Task: estimate the DFT-r2SCAN result for As2Cu2GeSiZr2 (space group P-4m2).
Answer: formation energy -0.67 eV per atom

Q: What does DFT-r2SCAN give for Si4W3 (space group I4/mmm)?
A: The N(EF) including spin-orbit coupling is 0.15 per eV per atom and the E_coh (SOC) is 6.16 eV per atom.

Q: What does DFT-r2SCAN give for GeLi5P3 (space group Imm2)?
A: The mean atomic volume is 16.4 Å^3/atom.

Task: estimate the SCAN+rVV10 result for NbRh (space group P4/mmm) (+3.6% shear strain between [100] and [001]).
Answer: computed band gap 0.00 eV
In the lab, unstrained NbRh (L1_0, P4/mmm) shows a band gap of 0 eV (a metal, no gap).

Q: What does MS0 give for Al2Mg6N (space group Fm-3m)?
A: The formation energy is -0.18 eV per atom.

Task: estimate the r2SCAN+rVV10 result for Cr2ScTe4 (space group C2/m).
Answer: 46 component of the elastic stiffness tensor in Voigt notation 2.1 GPa

Task: estimate the DFT-r2SCAN result for Li2O6PuSc (space group R3).
Answer: effective mass of holes in the a–b plane 2.9 m0 and c-axis hole effective mass 2.5 m0

Q: What does DFT-HSE06 give for Cl5MgRb3 (space group I4/mcm)?
A: The computed minimum direct energy gap is 5.93 eV and the computed fundamental gap including spin–orbit effects is 5.85 eV.

Task: estimate the r2SCAN+rVV10 result for D03 LaMg3 (100) grown on tetragonal SrMoO4 (001) (remark: this method failed a lab check: work of separation).
Answer: work of separation 1.05 J/m2

Q: What does DFT-PBEsol give for Mn4Fe3Ni (space group Fmmm)?
A: The DOS near EF (about ±0.2 eV) is 1.590 states/eV per atom, the spin polarization ratio near the Fermi energy is 26.33 % and the maximum local spin moment is 2.292 μ_B.

Task: estimate the DFT-r2SCAN result for C40 CrSi2.
Answer: position of the strongest Raman peak 273 cm^-1, percentage share of the strongest Raman line in the spectrum's area 32, scattering efficiency of the strongest Raman line 4000 ×10⁻⁹ per cm per sr, total Raman scattering efficiency 12000 ×10⁻⁹ per cm per sr and average electronic dielectric constant 26.78
Measurements on it find an electronic permittivity of 30.

Q: What does r2SCAN+rVV10 give for amorphous 29.9Bi2O3·51.9WO3·18.2TeO2 (remark: a learned potential made the glass; this method failed its lab check; its conductivities tend to be low)?
A: The κAF(600 K) is 0.486 W/(m·K).